DFT results

amorphous P0.7Sc0.3O2.2 on InGaP2 by r²SCAN (remark: a learned potential made the glass; this method failed its lab check) => density ρ of the insulating film 2.296 g/cm3, ion-clamped dielectric constant of the insulator 2.339
amorphous Zr0.6Hf0.4O2 on GaAs by r²SCAN (remark: a learned potential made the glass; this method failed its lab check) => density ρ of the insulating film 6.857 g/cm3, ion-clamped dielectric constant of the insulator 4.459
a-Zn0.7Al0.3O1.15/GaN insulator-semiconductor interface by r²SCAN (remark: a learned potential made the glass) => density ρ of the insulating film 4.321 g/cm3, ion-clamped dielectric constant of the insulator 3.267
amorphous Al0.5B0.5O0.6N0.6 on Si by r²SCAN (remark: a learned potential made the glass; this method failed its lab check) => density ρ of the insulating film 2.333 g/cm3, ion-clamped dielectric constant of the insulator 2.924
a-La0.8Al0.2O1.29N0.14/GaN insulator-semiconductor interface by r²SCAN (remark: a learned potential made the glass) => density ρ of the insulating film 5.644 g/cm3, ion-clamped dielectric constant of the insulator 4.203
a-Si0.7Hf0.3O1.22N0.52/Si insulator-semiconductor interface by r²SCAN (remark: a learned potential made the glass; this method failed its lab check) => density ρ of the insulating film 4.451 g/cm3, ion-clamped dielectric constant of the insulator 3.171
a-La0.7Al0.3O1.5/SiGe3 insulator-semiconductor interface by r²SCAN (remark: a learned potential made the glass; this method failed its lab check) => density ρ of the insulating film 5.406 g/cm3, ion-clamped dielectric constant of the insulator 3.782
a-Pr0.8Hf0.2O1.6/4H-SiC insulator-semiconductor interface by r²SCAN (remark: a learned potential made the glass) => density ρ of the insulating film 7.003 g/cm3, ion-clamped dielectric constant of the insulator 4.206